compound & case & method & remark & vertical level above valence band (charge +2 to +1) [eV] & vertical level below conduction band (charge +2 to +1) [eV] & vertical level above valence band (charge +1 to +2) [eV] & vertical level below conduction band (charge +1 to +2) [eV] & vertical level above valence band (charge +1 to 0) [eV] & vertical level below conduction band (charge +1 to 0) [eV] \\
\hline
amorphous ZrO2 & S on O's site, mean over sites & DFT-HSE06 & this method missed its lab check; a learned potential made the glass & 4.93 & 0.32 & 0.74 & 4.46 & 3.54 & 1.67 \\